[HSE06 hybrid DFT] ordered Zr₀.₅Ti₀.₅O₂ [P2/c]: unit-cell volume (12 atoms) = 126.1 Å³
[BLYP] KCoSe₂ [R3m]: unit-cell volume (hexagonal axes) = 277.7 Å³, number of formula units Z = 3, volume per atom = 23.14 Å³
[DFT (PBEsol)] cadmium monoxide (CdO) [Fm3̄m]: unit-cell volume (8 atoms) = 103.2 Å³, volume per atom = 12.90 Å³
[LAK] CsCl-type LiAg: unit-cell volume = 33.38 Å³, number of atoms in the cell = 2, volume per atom = 16.69 Å³
[GFN1-xTB (tight binding)] CoNi₂Si₆ [Immm]: unit-cell volume (Z = 2) = 259.1 Å³
[rev-vdW-DF2] CdS [Cmcm]: unit-cell volume = 175.2 Å³, number of formula units Z = 4, volume per atom = 21.90 Å³
[DFT (PBEsol)] PtRh [P-6m2]: unit-cell volume (Z = 1) = 28.72 Å³
[r2SCAN+SOC] BaAu₂Si₂ [I4/mmm]: unit-cell volume (10 atoms) = 211.5 Å³